zirconium tantalum silicide (ZrTaSi) [I4/mmm, #139] was studied in optB86b-vdW, where its volume of the conventional unit cell (Z = 4) equals 216.5 Å³.
the Ag-Au-In-Bi compound Ag$_{2}$AuIn$_{5}$Bi [P3m1, #156] was studied in r2SCAN, where its volume of the conventional unit cell equals 224.4 Å³, its number of atoms in the cell equals 9 and its volume per atom equals 24.93 Å³.